Calculated properties

[r2SCAN meta-GGA] trigonal MgZrTeO6 in P321: cell volume V (Z = 3) = 314.0 Å³, volume per atom = 11.63 Å³
[MACE-MPA-0 (machine-learned potential)] monoclinic palladium manganese nickel sulfide Pd6MnNiS8 in P2/m: cell volume V = 285.3 Å³, number of atoms in the cell = 16
[GGA-PBEsol] monoclinic CoNiAl2 intermetallic in P2/m: conventional cell volume (Z = 1) = 48.52 Å³, volume per atom = 12.13 Å³
[SevenNet-l3i5 (machine-learned potential)] tetragonal barium titanium niobium oxide Ba2TiNbO6 in P4/mmm: unit cell volume (Z = 1) = 137.8 Å³
[OFR2] orthorhombic TaCd intermetallic in Cmme: conventional cell volume = 150.1 Å³, number of atoms in the cell = 8, volume per atom = 18.76 Å³
[GGA-PBE] PtCuAl4 in Cmmm: volume of the conventional unit cell = 206.1 Å³, number of atoms in the cell = 12
[PET-OMAD-S (machine-learned potential)] rhombohedral AuCd intermetallic in R-3m: cell volume (hexagonal axes, Z = 3) = 109.5 Å³
[r2SCAN meta-GGA] tetragonal HfPt2 intermetallic in I4/mmm: unit cell volume (6 atoms) = 103.0 Å³
[r2SCAN meta-GGA] orthorhombic AgGaSeS in I212121: volume of the unit cell (16 atoms) = 369.4 Å³
[PBE+U] NaCr3Al4O12 in R-3: unit cell volume (hexagonal axes) = 565.2 Å³, number of atoms in the cell = 60
[GGA-PBE] α-Li3Sb: volume of the conventional unit cell (Z = 2) = 158.1 Å³
[r2SCAN meta-GGA] monoclinic Ca3B2S6 in C2/c: cell volume V = 910.4 Å³, number of formula units Z = 4, volume per atom = 20.69 Å³